Calculated properties

compound & space group & theory & remark & result \\
\hline
NaAg$_2$Bi$_3$ZrS$_8$ & C2/m, #12 & hybrid DFT (HSE06) & - & cell volume V (30 atoms) 713.4 Å³; volume per atom 23.78 Å³ \\
ordered Hf$_{0.5}$Zr$_{0.5}$SnO$_4$ & P2, #3 & MACE-MPA-0 (machine-learned potential) & - & cell volume V (12 atoms) 149.8 Å³ \\
RuNb$_3$ & P2$_1$/m, #11 & DFT (PBEsol) & doubtful: it relaxed to a cell whose proportions differ from the given one's by over 8% & cell volume V 131.2 Å³; number of atoms in the cell 8 \\
YAg$_8$ & I4/mmm, #139 & DFT (r2SCAN) & - & cell volume V 334.4 Å³; number of formula units Z 2 \\
Hf$_5$N$_2$ & R$\bar{3}$m, #166 & DFT (r2SCAN) & - & cell volume V (hexagonal axes, Z = 3) 346.5 Å³ \\
Cu5Te4 & P3m1 & DFT (r2SCAN) & - & cell volume V (9 atoms) 205.3 Å³ \\
SrCu2Si2 & I4/mmm & DFT (r2SCAN) & - & cell volume V 172.5 Å³; number of formula units Z 2 \\
zincblende GaBi & F$\bar{4}$3m, #216 & DFT (LDA) & - & cell volume V 248.3 Å³; number of formula units Z 4 \\
Ag$_2$CrV$_3$S$_8$ & R3m, #160 & r2SCAN+rVV10 & - & cell volume V (hexagonal axes) 772.4 Å³; number of atoms in the cell 42 \\
KRbSnCl6 & P3m1 & SOGGA & - & cell volume V (Z = 1) 256.2 Å³ \\
Cs2MnF6 & Fm-3m & DFT (PBE) & - & cell volume V (36 atoms) 782.4 Å³ \\
monoclinic Al2 Cd2 F2 Ge1 O8 Si1 & C2 & DFT (r2SCAN) & - & cell volume V (32 atoms) 349.3 Å³ \\
ordered TaAs$_{0.75}$P$_{0.25}$ & C2, #5 & PET-OMAD-S (machine-learned potential) & - & cell volume V (16 atoms) 266.8 Å³; volume per atom 16.67 Å³ \\
Rb$_2$Np$_3$ZrO$_{12}$ & R$\bar{3}$m, #166 & DFT (r2SCAN) & - & cell volume V (hexagonal axes, 54 atoms) 978.5 Å³ \\
Ni3PdPt & C2/m & DFT (r2SCAN) & - & cell volume V (Z = 4) 255.4 Å³ \\
double perovskite Sr$_2$ScSbO$_6$ & P2$_1$/c, #14 & hybrid DFT (HSE06) & - & cell volume V 259.4 Å³; number of atoms in the cell 20 \\